| Crystal | Space group | Case | Method | Remark | Result |
|---|---|---|---|---|---|
| Sc2CrPt9 | P4/mmm, no. 123 | - | PET-OMat-S (machine-learned potential) | - | elastic stiffness constant C44 110.7 GPa; Poisson's ratio (Voigt–Reuss–Hill average) 0.305; polycrystalline P-wave velocity 4.301 km/s; polycrystalline transverse sound velocity 2.278 km/s; Debye temperature (elastic) 302.8 K |
| LaCo3P2 | Pmmn, no. 59 | - | r2SCAN meta-GGA | - | first-neighbor distance r(Co–P) 2.15 Å; first-neighbor distance r(La–P) 2.91 Å; first-neighbor distance r(La–Co) 2.93 Å |
| ordered Hf0.5Zr0.5O2 | Pc, no. 7 | Ta–vacancy complex (Ta(Hf)–V(Hf)), an ordered alloy | PBE0 | Ta_Hf–v_Hf(-4) may not be converged | transition level ε(3-/4-) measured from the VBM 5.68 eV |
| Zr2As3Se | P4mm, no. 99 | - | DFT (PBEsol) | - | enthalpy of formation -1.03 eV/atom |
| Li3AlN2 | Ia-3, no. 206 | - | r2SCAN meta-GGA | - | Fröhlich coupling constant α for electrons 0.991; electron polaron binding energy 93 meV; polaronic electron mass 0.49 mₑ; average energy of the polar longitudinal-optic modes 93 meV |
| La4YAs5 | I4/m, no. 87 | - | r2SCAN+rVV10 | - | C16 18.4 GPa |
| LiNaAg2I4 | I-42m | - | PET-MAD-S 1.6 (machine-learned potential) | - | polycrystalline shear modulus in the Voigt-Reuss-Hill approximation 3.57 GPa; VRH Young's modulus 10.07 GPa; elastic stiffness constant C11 22.70 GPa; elastic stiffness constant C12 18.15 GPa; elastic stiffness constant C13 17.44 GPa; elastic stiffness constant C33 19.43 GPa |
| ZnNiCoO(PO4)2 | Pnma, no. 62 | - | r2SCAN+U | - | EFG Vzz (Zn) 1.83 ×10²¹ V/m²; EFG asymmetry parameter η at the Zn site 0.76; abs(CQ) for Zn 5.40 MHz; highest ν_NQR(Zn) 1.49 MHz; EFG Vzz (Ni) -3.73 ×10²¹ V/m²; EFG asymmetry parameter η at the Ni site 0.73 |
| Y6Ir2AuTe3 | C2/m, no. 12 | - | r2SCAN+rVV10 | - | mean Bader effective charge QB of Y 1.73 e; mean Bader effective charge QB of Ir -2.34 e; mean Bader effective charge QB of Au -1.56 e; mean Bader effective charge QB of Te -1.37 e |
| RuTeS | P213 | - | DD-r2SCANH with spin-orbit coupling | - | calculated bandgap 1.00 eV |
| KHf2(AsO4)3 | R-3c, no. 167 | - | r2SCAN meta-GGA | - | B/G 2.58; compressional wave velocity 5.89 km/s; transverse speed of sound 2.98 km/s; average sound velocity 3.34 km/s; characteristic Debye temperature Θ 393 K; minimum lattice thermal conductivity 1.0 W/(m K) |
| RbFeIrO6 | C2 | - | HSE06 hybrid DFT | - | calculated minimum direct band gap 1.73 eV |
| Ta0.76Nb0.24O2.5 glass | - | - | r2SCAN meta-GGA | a learned potential made the glass | εs 21.219 |
| CuBeGaSe3 | C222_1, no. 20 | temperature: 600, bands: hse06, carriers: electrons, doping: 19 | AMSET without the carriers' screening of phonons (r2SCAN's bands fitted to HSE06's, with spin-orbit coupling) | - | n-type carrier mobility at 600 K computed with AMSET 171 cm²/Vs; electron drift mobility along the second-best axis at T = 600 K from AMSET 186 cm²/Vs; ratio of POP to total scattering rate for electrons in the pristine crystal at T = 600 K 93 %; intrinsic electron–polar-phonon scattering rate at 600 K 44.1 per ps; μe (n = 10¹⁹ cm⁻³, 600 K, AMSET) 104 cm²/Vs; electron conductivity σn at 600 K (10¹⁹ electrons/cm³, AMSET) 167 S/cm |
| BaBi2Te4 | Cmcm | - | r2SCAN+rVV10 | - | enthalpy of formation -0.74 eV/atom |
| SbNSe | P2_1/c, no. 14 | - | r2SCAN+rVV10 | - | energy above the convex hull 90 meV per atom; cohesive energy Ec 3.52 eV/atom; calculated density 3.71 g/cm^3; SOC-corrected formation energy -0.083 eV/atom |